[MS2] NiAs-type AlP, (112̄0) in-plane biaxial strain of -2.25%, no out-of-plane cell relaxation: mean density of states in a window of roughly ±0.2 eV centred on EF = 0.097 states/eV per atom